Task: estimate the r²SCAN result for Sc3Pd7Si4 (C2/m).
Answer: magnetic moment 0.00 μB/formula unit

Task: estimate the r2SCAN+U+rVV10 result for CrCo2I6 (Pnnm, No. 58).
Answer: magnetic moment 0.00 μB/formula unit

Q: What does r2SCAN+rVV10 give for Zr3Cd2O (P4132) (remark: the magnetic order is undecided)?
A: The magnetic moment is 0.64 μB/formula unit.

Task: estimate the r²SCAN result for TaAlRbO3F3 (Ima2, No. 46).
Answer: magnetic moment 0.00 μB/formula unit

Task: estimate the r²SCAN result for Ti2CoRuPt2Al2 (C222) (remark: another spin order may be lower).
Answer: magnetic moment 1.78 μB/formula unit

Task: estimate the r2SCAN+rVV10 result for CrO5S (C2/c, No. 15) (remark: the magnetic order is undecided).
Answer: magnetic moment 2.00 μB/formula unit

Q: What does r²SCAN give for Al2RhOs (Fm-3m, No. 225)?
A: The magnetic moment is 0.00 μB/formula unit.

Task: estimate the r²SCAN result for CuCa2N2 (I4/mmm, No. 139) (remark: the magnetic order is undecided).
Answer: magnetic moment 0.97 μB/formula unit

Task: estimate the r²SCAN result for Nb6Pb3Si4O26 (P31m, No. 157).
Answer: magnetic moment 0.00 μB/formula unit

Task: estimate the GGA-PBEsol result for Ni5Mn2Si (Pbam, No. 55).
Answer: magnetic moment 9.43 μB/formula unit

Task: estimate the r²SCAN result for VMoN2 (P4/mmm, No. 123) (remark: doubtful; another spin order may be lower).
Answer: magnetic moment 0.65 μB/formula unit

Task: estimate the r²SCAN result for Ca5GeP2 (I4/mcm, No. 140).
Answer: magnetic moment 0.00 μB/formula unit

Task: estimate the r²SCAN result for ZnCdNI (Pnma, No. 62).
Answer: magnetic moment 0.00 μB/formula unit

Q: What does r²SCAN give for Pd2CaB (P6_222, No. 180)?
A: The magnetic moment is 0.00 μB/formula unit.

Task: estimate the BLYP result for plutonium monotelluride (Pm-3m, No. 221).
Answer: magnetic moment 5.97 μB/formula unit

Q: What does r2SCAN+rVV10 give for cobalt(II) titanate (R-3, No. 148) (remark: in its own antiferromagnetic order)?
A: The magnetic moment is 0.00 μB/formula unit.